Computed values

We ran PET-OMat-S (machine-learned potential) on TaRuCN (No. 156) and found that its cell volume is 129.0 Å³ and its number of atoms in the cell is 12.
When V8Cr3W (C2/m) is calculated with HSE12s, the unit cell volume (24 atoms) is 306.1 Å³ and the volume per atom is 12.75 Å³.
We ran r²SCAN on ScCuGe (P-62m) and found that its conventional cell volume is 144.9 Å³ and its number of atoms in the cell is 9.
We ran r²SCAN on ZrRh4Au4 (No. 139) and found that its unit cell volume is 288.0 Å³, its number of atoms in the cell is 18 and its volume per atom is 16.00 Å³.
We ran PET-MAD-S 1.6 (machine-learned potential) on HfAs (No. 63) and found that its volume of the conventional unit cell (Z = 12) is 463.9 Å³.
We ran PET-OMAD-S (machine-learned potential) on Sc3RhIn3Sn2 (No. 189) and found that its cell volume (9 atoms) is 193.1 Å³ and its volume per atom is 21.45 Å³.
When SmTiGe (No. 139) is calculated with r²SCAN, the cell volume (12 atoms) is 264.7 Å³.
When Ni2AuSn (No. 225) is calculated with SevenNet-0 (machine-learned potential), the unit cell volume (16 atoms) is 239.0 Å³ and the volume per atom is 14.94 Å³.